DFT results

r²SCAN predicts that Ni2PdZn8 (C2/m, monoclinic) has a ΔE_f of -0.24 eV/atom.

HSE06 predicts that WAl2 (Cmcm, orthorhombic) has a DOS near E_F (about ±0.2 eV) of 0.171 states/eV per atom.